Calculated properties

When Mg2Ti3O8 in No. 186 is calculated with r2SCAN, the unit-cell volume is 282.4 Å³, the number of atoms in the cell is 26 and the volume per atom is 10.86 Å³.
When Ag6Mo10O33 in No. 2 is calculated with r²SCAN0, the unit-cell volume is 651.2 Å³ and the number of formula units Z is 1.
We ran PBE on V3Ag3B in No. 227 and found that its unit-cell volume (Z = 16) is 1689 Å³.
When Nb2VRh in P4/mmm is calculated with rVV10, the unit-cell volume (Z = 1) is 65.53 Å³.